## Sc2Cu5Al5 (Pmmm, No. 47)
DFT-r2SCAN results
average Sc Bader charge: 1.59 e
average Cu Bader charge: -1.61 e
average Al Bader charge: 0.97 e

## Mg5Pd4Al4 (I4/m, No. 87)
DFT-r2SCAN results
average Mg Bader charge: 1.53 e
average Pd Bader charge: -3.09 e
average Al Bader charge: 1.17 e

## CaY2Mg9 (R-3m)
DFT-r2SCAN results
average Ca Bader charge: 1.33 e
average Y Bader charge: 1.16 e

## Gd2RuO6 (C2/c, No. 15)
DFT-r2SCAN results
average Gd Bader charge: 2.20 e
average Ru Bader charge: 2.21 e
average O Bader charge: -1.10 e

## ScCu2Zn2Ga2 (C2/m)
DFT-r2SCAN results
average Sc Bader charge: 1.51 e
average Cu Bader charge: -0.24 e
average Zn Bader charge: 0.00 e
average Ga Bader charge: -0.51 e

## WCr7 (R-3m, No. 166)
DFT-r2SCAN results
average W Bader charge: -0.71 e
average Cr Bader charge: 0.10 e

## cubic Laves phase titanium diberyllide
DFT-r2SCAN results
average Ti Bader charge: 0.99 e
average Be Bader charge: -0.50 e

## C16H12N2O6Zn (P-1, No. 2)
r2SCAN+rVV10 results
average N Bader charge: -1.34 e
average H Bader charge: 0.28 e
average Zn Bader charge: 1.36 e
average C Bader charge: 0.34 e
average O Bader charge: -1.25 e